- triclinic LiLa$_{2}$V$_{3}$O$_{6}$(CO$_{3}$)$_{2}$ (space group #2): DFT-r2SCAN unit cell volume 226.2 Å³, number of atoms in the cell 20, volume per atom 11.31 Å³
- cubic SnS$_{2}$ (space group #205): OFR2 unit cell volume (12 atoms) 305.9 Å³
- tetragonal Sr$_{2}$Pt$_{2}$InSi (space group #99): vdW-DF2 unit-cell volume 165.8 Å³, number of atoms in the cell 6, volume per atom 27.63 Å³
- IrWO5 (space group Amm2): DFT-r2SCAN cell volume V 182.0 Å³, number of atoms in the cell 14